Calculated properties

Sc4TiPd5 [P4/mmm, no. 123] / DFT (r2SCAN) / Sc 3d electron count per atom (filled states): 1.7 / normalized first moment of the occupied Sc 3d projected density of states about EF: -2.43 eV / Ti 3d electron count per atom (filled states): 2.8 / normalized first moment of the occupied Ti 3d projected density of states about EF: -2.01 eV / Pd 4d electron count per atom (filled states): 9.3 / normalized first moment of the occupied Pd 4d projected density of states about EF: -3.75 eV
Nb7ReB8O32 [I-42m] / r2SCANh / bandgap calculated with spin–orbit coupling (SOC): 1.70 eV / crystal density: 5.64 g/cm^3 / energy above the convex hull of competing phases: 35 meV per atom
LaAu5Ga3 [Cmcm, no. 63] / DFT (r2SCAN) / real part ε1 of the complex permittivity for 633 nm light: -8.5 / ε2 at 633 nm: 19
Y5Ge2Sb2 [Cmce, no. 64] / r2SCAN+rVV10 / CIELAB lightness L*: 71 / a* coordinate in CIELAB color space: 1 / b* (CIELAB color): 6 / C*ab: 6
Zn2AlO2N [Cmc2_1, no. 36] / DFT (r2SCAN) (remark: signs depend on the cell's orientation) / r33: -1.64 pm/V / r13: 1.19 pm/V / r51: 0.72 pm/V / r23: 0.45 pm/V / r42: 0.22 pm/V
6H-zinc sulfide, Zn-site Li, 2a site at (0, 0, 0) / DD-RSH-CAM (remark: further charges may be stable) / donor level (1+/0) above Ev: 0.59 eV / donor level (1+/0) below Ec: 3.52 eV / acceptor level (0/1-) above Ev: 0.65 eV / acceptor level (0/1-) below Ec: 3.46 eV; vs experiment: ZnS (phase not stated): defect level above the valence band 150 meV (for Li, acceptor)
strontium peroxide [Pa-3, no. 205] / DFT (r2SCAN) / magnetic moment: 0.00 μ_B/atom
Ga2ZrBr4Cl2 [C2/m, no. 12] / r2SCAN+rVV10 / average net Bader charge per Ga atom: 0.73 e / average net Bader charge per Zr atom: 2.32 e / average net Bader charge per Br atom: -0.60 e / average net Bader charge per Cl atom: -0.68 e
CsCd4N2As [P4/mmm, no. 123] / DFT (PBEsol) / cell volume per atom: 22.0 Å^3/atom
MgGa2SiAs4 [I-42m, no. 121], H interstitial / hybrid DFT (HSE06) / transition level (1+/1-) above Ev: 1.00 eV / transition level (1+/1-) below Ec: 0.55 eV
Zr2TaRh [P4/mmm, no. 123], neutral Zr-on-Ta antisite defect, supercell size: 32 atoms, reference: pure elements / optB88-vdW (remark: doubtful: it includes the strain energy of another functional's geometry) / defect formation enthalpy ΔHf: -0.02 eV
CuAlTeSe [I212121], electrons / r2SCAN + SOC / Seebeck coefficient at 300 K and a carrier concentration of 1e+18 cm⁻³: -274 uV/K / Seebeck coefficient at 300 K and a carrier concentration of 1e+19 cm⁻³: -109 uV/K / Seebeck coefficient at 300 K and a carrier concentration of 1e+20 cm⁻³: -32 uV/K
Y6Bi3TeSe2 [C2/m, no. 12] / r2SCAN+rVV10 / E_form: -1.49 eV/atom
Ag6SnBi [P-6m2, no. 187] / DFT (r2SCAN) / CIELAB lightness L*: 85 / a* coordinate in CIELAB color space: 1 / b* (CIELAB color): 0.00 / C*ab: 1
Mg3Fe2H14 [P-4] / DFT (r2SCAN) / shear modulus G: 35 GPa / Young's modulus of elasticity: 87 GPa
Ba3IrO6 [C2/m, no. 12] / DFT (r2SCAN) / maximum local magnetic moment: 1.20 Bohr magnetons / spontaneous magnetization: 0.00 T / ferromagnetic stabilization energy relative to the lowest competing magnetic order: -27 meV per magnetic atom
C28H32B2N8O2S4U [P-1] / r2SCAN + SOC / magnitude of the valence-band spin splitting: 0.00 meV / valence-band spin-splitting strength αv: 0.00 eV Å / CB spin splitting: 0.00 meV / conduction-band spin-splitting constant α: 0.00 eV Å
Li4Hg [I4/m, no. 87] / DFT (r2SCAN) / interband contribution to ε2 at 3 eV: 3.9 / interband contribution to ε2 at 5 eV: 1.6
Ca4AsPO [I4mm], Nd on Ca's site, site 2a at 0 0 0.35, in the growth that favours it most / r2SCAN with HSE06 band edges / formation energy E_f of the defect with charge +1 for a Fermi level at the top of the valence band: -1.14 eV / formation energy E_f of the defect with charge 0 for a Fermi level at the top of the valence band: 0.81 eV / formation energy E_f of the defect with charge -1 for a Fermi level at the top of the valence band: 3.08 eV
Cr(Se2O5)(SeO4) [Cc, no. 9] / hybrid DFT (HSE06) / calculated minimum vertical gap between the valence and conduction bands: 1.87 eV
Y2W2Ge2C [C2/m] / DFT (r2SCAN) / density of states at the Fermi energy: 0.25 per eV per atom
ScAuZnIn [F-43m, no. 216] / r2SCAN+rVV10 / mean density of states in a window of roughly ±0.2 eV centred on EF: 0.297 states/eV per atom / avg. Fermi velocity vF: 8.503 10⁵ m/s
Al substituting for Ge at the NiGe(101)/Ge(111) interface, 1.79×10¹⁴/cm² / DFT (r2SCAN) (remark: an idealized interface; this method failed its lab check) / segregation energy relative to bulk germanium: -1.02 eV / bulk-to-interface segregation energy ΔE_seg (NiGe bulk reference): -0.26 eV / partition energy ΔE_part (NiGe − Ge): -0.77 eV / ΔφBn, doped minus clean interface: 0.03 eV
TaNbRhPt [Pmmm, no. 47] / DFT (r2SCAN) / K0: 254 GPa